DFT results

Q: What does HSE06 hybrid DFT give for MoSi₃C₄ (Amm2, No. 38) (at p = 6 GPa)?
A: The electronic density of states near the Fermi level (within about 0.2 eV) is 0.108 states/eV per atom.